First-principles data

Formula & Space group & Method & Result \\
\hline
plutonium tribromide & P6$_3$/m & PET-OMat-S (machine-learned potential) & volume of the conventional unit cell (8 atoms) 244.4 Å³; volume per atom 30.55 Å³ \\
Pb3Hg4STe6 & R3m & r2SCAN & cell volume (hexagonal axes) 1635 Å³; number of formula units Z 3; volume per atom 38.93 Å³ \\
Zn$_2$TlRbP$_2$ & P$\bar{3}$m1 & PBEsol & unit-cell volume 144.3 Å³; number of atoms in the cell 6; volume per atom 24.05 Å³ \\
Ga$_4$As$_2$BiP & I$\bar{4}$ & AM05 & unit cell volume (Z = 2) 393.1 Å³; volume per atom 24.57 Å³ \\
CoFeB & Fmmm & PBE & volume of the conventional unit cell 212.2 Å³; number of atoms in the cell 24 \\
ScZr2Ru2 & Cmcm & r2SCAN & conventional cell volume (20 atoms) 365.0 Å³; volume per atom 18.25 Å³ \\
heterogenite (cobalt oxyhydroxide) & R$\bar{3}$m & r2SCAN & unit cell volume (hexagonal axes, Z = 3) 90.72 Å³ \\
Zn$_2$Cd$_4$S$_3$Te$_3$ & P3m1 & SOGGA & conventional cell volume 323.3 Å³; number of atoms in the cell 12 \\
GaBi$_{25}$O$_{39}$ & P1 & HSE06 & unit cell volume 1093 Å³; number of atoms in the cell 65; volume per atom 16.81 Å³ \\
Bi2Cu(SeO3)4 & P21/c & r2SCAN & unit cell volume 590.9 Å³; number of atoms in the cell 38; volume per atom 15.55 Å³ \\
NbAlLi$_4$O$_6$ & C2 & r2SCAN & volume of the conventional unit cell (24 atoms) 211.7 Å³ \\
RhRuZrMg & P$\bar{4}$3m & PET-MAD-S 1.6 (machine-learned potential) & unit cell volume (16 atoms) 257.7 Å³ \\
BiAgO$_2$ & P2$_1$/m & r²SCAN+D4 & volume of the unit cell 140.3 Å³; number of atoms in the cell 8 \\
TaBa$_3$As$_5$ & P6$_3$/m & r2SCAN & unit cell volume 506.5 Å³; number of atoms in the cell 18; volume per atom 28.14 Å³ \\
V$_4$Ag$_3$O$_{12}$ & C2 & r2SCAN & unit cell volume 550.2 Å³; number of formula units Z 2 \\
HgTa$_3$ & Pm$\bar{3}$n & HSE06 & conventional cell volume 146.2 Å³; number of atoms in the cell 8 \\